First-principles data

r2SCAN+U run on Co7O2(AsO6)(AsO4) (space group Imma) finished: net moment per formula unit = 0.00 μB
DFT (r2SCAN) run on NaSrFeH6 (sodium strontium iron hydride) (space group F-43m) finished: net moment per formula unit = 0.00 μB
r2SCAN+SOC run on URhSb (uranium rhodium antimonide) (space group F-43m) (remark: other calculations of this phase find no net moment) finished: net moment per formula unit = 1.89 μB
DFT (r2SCAN) run on FeNi3Rh (space group P1) finished: net moment per formula unit = 6.12 μB
DFT (PBEsol) run on Fe4Al3Si (iron aluminum silicide) (space group P4/mmm) (remark: other calculations of this phase find no net moment) finished: net moment per formula unit = 1.61 μB
DFT (r2SCAN) run on intermetallic GaSn2Bi (space group I-42d) finished: net moment per formula unit = 0.00 μB
DFT (PBE) run on L12 CoPd3 finished: net moment per formula unit = 3.16 μB
r2SCAN+U run on Mg8Mn3O11 (space group R-3m) finished: net moment per formula unit = 0.00 μB
WC run on CdNiSi2O6 (space group C2/c) (remark: other calculations of this phase find no net moment) finished: net moment per formula unit = 2.0 μB
DFT (r2SCAN) run on RbSnS2 (space group R-3m) (remark: the magnetic order is undecided) finished: net moment per formula unit = 0.2 μB
DFT (r2SCAN) run on YNiHfN3 (yttrium nickel hafnium nitride) (space group Fddd) finished: net moment per formula unit = 0.00 μB
DFT (PBEsol) run on Mn2SiTeO7 (space group Cm) (remark: another spin order may be lower) finished: net moment per formula unit = 8.00 μB
DFT (r2SCAN) run on Ba9Sr11O20 (barium strontium oxide) (space group P4/mmm) finished: net moment per formula unit = 0.00 μB
DFT (r2SCAN) run on MnRh (space group Pm-3m) (remark: other calculations of this phase find no net moment) finished: net moment per formula unit = 4.23 μB
r2SCAN+SOC run on AlB2-type chromium diboride (remark: other calculations of this phase find no net moment) finished: net moment per formula unit = 2.02 μB
DFT (r2SCAN) run on Li2CoMnO4 (lithium cobalt manganese oxide) (space group P2/c) finished: net moment per formula unit = 0.00 μB
r2SCAN+rVV10 run on In2Se2S (space group I41md) finished: net moment per formula unit = 0.00 μB
DFT (r2SCAN) run on Sc4CSb2N (space group P-3m1) finished: net moment per formula unit = 0.00 μB
DFT (r2SCAN) run on NiCoMn2Se4 (nickel cobalt manganese selenide) (space group P1) (remark: the magnetic order is undecided) finished: net moment per formula unit = 5.00 μB
DFT (r2SCAN) run on K4NiO4 (space group P42/nmc) finished: net moment per formula unit = 0.00 μB
r2SCAN+rVV10 run on CdPoO3 (space group R3c) finished: net moment per formula unit = 0.00 μB
r2SCAN+rVV10 run on EuCd2As2 (europium cadmium arsenide) (space group P-3m1) finished: net moment per formula unit = 6.99 μB
DFT (r2SCAN) run on Ti2VCoZnSi (space group Cmcm) (remark: the magnetic order is undecided) finished: net moment per formula unit = 0.1 μB
DFT (r2SCAN) run on CsB3Se5 (space group P21/c) finished: net moment per formula unit = 0.00 μB
DFT (r2SCAN) run on zinc-blende cadmium selenide finished: net moment per formula unit = 0.00 μB
r2SCAN0 run on Heusler Ni2MnSn finished: net moment per formula unit = 5.0 μB
r2SCAN+rVV10 run on ZrPtSn (space group F-43m) finished: net moment per formula unit = 0.00 μB
DFT (r2SCAN) run on Y5C (space group P-3m1) (remark: the magnetic order is undecided) finished: net moment per formula unit = 2.26 μB
DFT (PBEsol) run on Co3AsTe4 (space group I-42m) finished: net moment per formula unit = 0.15 μB
r2SCAN+rVV10 run on FeB-type YPt finished: net moment per formula unit = 0.00 μB
DFT (r2SCAN) run on intermetallic Cr3Mn5 (space group Cmmm) finished: net moment per formula unit = 1.35 μB
DFT (r2SCAN) run on LaRe2Ni9 (space group R-3m) finished: net moment per formula unit = 3.63 μB